r²SCAN run on Rb2NaCo(CN)6 (P2_1/c) finished: per-axis rms displacement of Rb atoms from equilibrium at 298 K = 0.187 Å, per-axis rms displacement of Na atoms from equilibrium at 298 K = 0.147 Å, per-axis rms displacement of Co atoms from equilibrium at 298 K = 0.127 Å, per-axis rms displacement of C atoms from equilibrium at 298 K = 0.147 Å, per-axis rms displacement of N atoms from equilibrium at 298 K = 0.188 Å